Simulation summary

LaCdSbO (space group #129) by PBEsol, with the gap widened to HSE06's -> electronic part of the relative permittivity after widening the bandgap to that of HSE06 10.9, static dielectric constant with the band gap corrected to the HSE06 value 31.3
ordered Mg0.5Zn1.5Hf (space group #123), (101)-oriented surface, HfZn-terminated, with MgZn beneath by r²SCAN -> work function Φ 3.8 eV
C8H6O2 (space group #14) by r2SCAN+rVV10 -> E above hull 256 meV atom⁻¹, cohesive energy (E_coh) 5.27 eV atom⁻¹, mass density 1.50 g cm⁻³
GaTi4N3 (space group P63/mmc) by r²SCAN -> lowest intraband plasma frequency over all polarization directions 1.72 eV, ħω_p (largest principal component) 1.82 eV, ω_p,a 1.72 eV, ω_p (E ∥ b) 1.72 eV, c-axis plasma energy ħω_p 1.82 eV, root-mean-square band velocity at E_F 2.88 10⁵ m/s
barium tin sulfide BaSn2S2 (space group #164), (01-11)-oriented surface by r2SCAN+rVV10 -> work function Φ 4.3 eV
CsMgCl3 (space group P63/mmc), (10-10) surface by r2SCAN+rVV10 -> surface energy γ 0.2 J/m^2
LaSbS2Br2 (space group #14), 121Sb Mössbauer spectroscopy by r2SCAN+rVV10 -> mean isomer shift δ with respect to InSb -4.89 mm/s
platinum indium phosphide Pt5InP (space group #123) by r²SCAN -> elastic modulus c11 299 GPa, elastic modulus c12 226 GPa, elastic modulus c13 159 GPa, elastic modulus c33 341 GPa, elastic modulus c44 50.6 GPa, elastic modulus c66 132 GPa
vanadium oxide V2O5 (space group #12) by r2SCAN+D4 -> mass density 3.54 g cm⁻³, decomposition energy ΔE_d (compound minus competing phases) 50 meV atom⁻¹; vs experimental value: V2O5 (Pmmn): density = 3.357 g/cm³
WNi4Pt5 (space group P4/mmm) by r²SCAN -> resistivity × MFP, worst axis 32.8 ×10⁻¹⁶ Ω m²
calcium hafnium tantalum nitride Ca3Hf2TaN6 (space group #12) by r²SCAN -> width of the hyperbolic region 0.00 eV, average interband ε₂ between 800 and 2500 nm 1.3
ruthenium silicide Ru5Si3 (space group #65) by r²SCAN -> magnetization M 0.2 μB per atom
HfPd2Ag intermetallic (space group #139), at the lattice parameters of HfPd2Cu by r²SCAN -> minimum optical phonon frequency ω_min at the Γ point (imaginary modes negative) 130.3 cm-1
Rb2SiF6 (space group #225), (110)-oriented surface, terminated by 2 F, with Rb2SiF2 beneath, from the bulk band edges by HSE -> VBM depth below vacuum 10.1 eV
ordered Mg0.5Cd0.5S (space group #156) by r²SCAN (remark: signs depend on the cell's orientation) -> r22 1.55 pm/V, r13 -0.75 pm/V, r33 0.70 pm/V, r51 -0.65 pm/V
ordered Cd0.75Zn0.25Se (space group #215), Se(3d5/2) photoemission peak by HSE -> core-level-to-VBM binding energy difference 52.32 eV